GeNi$_{4}$Si (P-6, no. 174) | DFT-PBEsol | conventional cell volume 200.5 Å³ | number of formula units Z 3 | volume per atom 11.14 Å³